Calculated properties

| Crystal | Symmetry | System | Method | Result |
|---|---|---|---|---|
| BiSbAs | C2/m | - | r²SCAN+rVV10 | exfoliation energy 24.3 meV/Å²; exfoliation energy 187 meV/atom; exfoliation energy without relaxing the layer 33.7 meV/Å²; layer ionisation energy 4.82 eV |
| In5Sn2Bi4 | P2/m | - | r²SCAN+rVV10 | permittivity at 633 nm (ε1) -21; permittivity at 633 nm (ε2) 28 |
| BiRhI6 | C2 | - | HSE06+D3(BJ) | mean electron effective mass 0.96 m_e |
| monoclinic strontium metaniobate | - | CB electrons | r²SCAN+SOC | Seebeck coefficient at 900 K (doping 1e+18 per cm³) -768 μV/K; Seebeck coefficient at 900 K (doping 1e+19 per cm³) -570 μV/K; Seebeck coefficient at 900 K (doping 1e+20 per cm³) -372 μV/K; Seebeck coefficient at 900 K (doping 1e+21 per cm³) -180 μV/K |
| Ag3Au4Ge | I4/mmm | - | DFT-r2SCAN | mean interband ε2 from 800 to 2500 nm 39 |
| Mg3BiSb5 | I212121 | temperature: 900, bands: hse06, doping: 19 | Boltzmann transport in two models of scattering (r²SCAN's bands fitted to HSE06's, with spin-orbit coupling) | two-signed Seebeck coefficient at 900 K -253 μV/K |
| hexagonal YCuO2(10-10) on top of orthorhombic Ca3AsN(110) | - | - | r²SCAN+rVV10 with HSE06 band edges | valence offset (film less substrate) -2.28 eV; conduction offset (film less substrate) 0.02 eV |
| Cu3AsTe2Se2 | C2 | +3% strain applied along the [001] axis | DFT-HSE06 | volume 24 Å³/atom |
| Pb3SnS4 | Pm | neutral S vacancy defect (site 3 of 4), simulation box of 32 atoms | r²SCAN0 | calculated widest gap near the Fermi level 0.862 eV; calculated gap between filled and empty levels 0.862 eV |
| Ca4PdAg | P4/mcc | - | DFT-r2SCAN | reflectance (450 nm) 54 %; reflectance (550 nm) 71 %; reflectance (633 nm) 76 %; reflectance (650 nm) 77 % |
| Cd2Sb2O7 (cadmium pyroantimonate) | C2/m | - | Hartree-Fock | lowest optical phonon at the zone centre (negative if imaginary) 78.53 cm⁻¹ |
| KCaBr3 (potassium calcium bromide) | Pnma | - | r²SCAN and r²SCAN+rVV10 | highest polar longitudinal frequency 248 cm-1 |